Computed values

r2SCAN+rVV10 gives MnCrTe4 (P2/m) a minimum manganese–tellurium bond distance d_min of 2.69 Å and a minimum chromium–tellurium bond distance d_min of 2.70 Å.
r2SCAN meta-GGA gives Pd2Pt7CuSb2 (Cmmm) a minimum palladium–platinum bond distance d_min of 2.69 Å, a minimum platinum–copper bond distance d_min of 2.73 Å, a shortest Pt–Pt distance of 2.73 Å and a minimum platinum–antimony bond distance d_min of 2.73 Å.
r2SCAN+rVV10 predicts that Ba6Ge2NF (Fm-3m) has a minimum barium–nitrogen bond distance d_min of 2.63 Å, a minimum barium–fluorine bond distance d_min of 2.77 Å and a minimum barium–germanium bond distance d_min of 3.82 Å.
r2SCAN meta-GGA gives Pd2Al5 (C2/c) a minimum palladium–aluminum bond distance d_min of 2.52 Å.